Within HSE06@PBE, ordered Ga0.5Al0.5N (P4/mmm) (biaxially strained by +1.2% in the (001) plane) is found to have a computed lowest direct band-gap energy E_dir of 3.140 eV.